DFT results

monoclinic Au2ZnSnSeTe3 (Cm, No. 8) by PBEsol → unit-cell volume 472.0 Å³, number of formula units Z 2
tetragonal MgTiIrPt (I-4m2, No. 119) by r2SCAN → volume of the unit cell (Z = 2) 120.1 Å³
KTiSe2 (R-3m) by PBEsol → unit cell volume (hexagonal axes, Z = 3) 275.5 Å³
MnSnTi2O6 (R3) by PBEsol → unit cell volume (hexagonal axes, Z = 3) 339.5 Å³
monoclinic Li2HfO3 (C2/c, No. 15) by HSE06 → volume of the conventional unit cell (Z = 4) 240.0 Å³
cubic Pt (Fm-3m, No. 225) by LDA → cell volume (4 atoms) 58.80 Å³
cubic BaTaO3 (Pm-3m, No. 221) by PBEsol → volume of the conventional unit cell (5 atoms) 67.45 Å³, volume per atom 13.49 Å³
tetragonal MgPtPd2 (P4/mmm, No. 123) by rVV10 → unit cell volume 64.02 Å³, number of atoms in the cell 4, volume per atom 16.01 Å³
LaCu2 (P6/mmm) by r²SCAN0 → unit cell volume (Z = 1) 63.00 Å³
orthorhombic CsTlP2S6 (Imm2, No. 44) by r2SCAN → unit cell volume (20 atoms) 575.4 Å³
hexagonal W2Mo2Mn3 (P6/mmm, No. 191) by PBEsol → unit-cell volume (7 atoms) 93.10 Å³
monoclinic AlIn5P3As3 (Pm, No. 6) by PBEsol → unit cell volume 309.7 Å³, number of atoms in the cell 12
tetragonal Zr4TcB2As (I4/mcm, No. 140) by r2SCAN → unit-cell volume 509.1 Å³, number of atoms in the cell 32
orthorhombic Fe4O5 (Cmcm, No. 63) by r2SCAN (remark: not the ground state; doubtful) → cell volume V (Z = 4) 355.3 Å³
trigonal Pb3SeTe2 (P-3m1, No. 164) by PBE → volume of the unit cell 201.4 Å³, number of atoms in the cell 6, volume per atom 33.56 Å³
hexagonal YZn2Ga (P63/mmc, No. 194) by PET-OMat-S (machine-learned potential) → unit cell volume (Z = 2) 152.4 Å³
rocksalt YAs by rSCAN → conventional cell volume (8 atoms) 197.0 Å³
cubic Hf6InBi (Pm-3, No. 200) by r2SCAN → unit cell volume (Z = 1) 175.4 Å³, volume per atom 21.92 Å³
tetragonal BaVCoAs2 (P4/nmm, No. 129) by r2SCAN → cell volume 208.3 Å³, number of atoms in the cell 10, volume per atom 20.83 Å³
KBC4N4 (I41/a) by r2SCAN → conventional cell volume (Z = 4) 693.2 Å³
GaScBi2 (Ama2) by PBEsol → unit cell volume 892.8 Å³, number of formula units Z 8
simple cubic Po by WC → volume of the unit cell (1 atom) 36.48 Å³
BaCuSn2Ge (I4mm) by HSE06 → unit cell volume (10 atoms) 249.3 Å³
hexagonal ScNbTe4 (P-6m2, No. 187) by PBE+D3(BJ) → volume of the conventional unit cell (Z = 1) 162.0 Å³, volume per atom 27.00 Å³